DFT results

IrS₂ (iridium disulfide) in P6₃/mmc by PBE+D3(BJ) -> cell volume V (6 atoms) 104.8 Å³
Hf2S3Se in P3m1 by PBE+D3(BJ) -> volume of the unit cell 133.2 Å³, number of formula units Z 1, volume per atom 22.21 Å³
niccolite (nickel arsenide) by r²SCAN -> unit cell volume 56.26 Å³, number of formula units Z 2
tetragonal BiOCl in P4/nmm by r²SCAN+rVV10 -> volume of the conventional unit cell 111.4 Å³, number of atoms in the cell 6
Co5Ni7ZnSi12 in Pmm2 by r²SCAN -> volume of the conventional unit cell 300.8 Å³, number of atoms in the cell 25, volume per atom 12.03 Å³
AuTaBr₆ in R3̄ by HSE06 -> unit cell volume (hexagonal axes, 24 atoms) 719.4 Å³
Hf2TiV2Se10 in P-3m1 by rVV10 -> cell volume V 348.7 Å³, number of formula units Z 1
CsAlGe₂Te₆ in P1 by GGA-PBE -> unit-cell volume (10 atoms) 382.5 Å³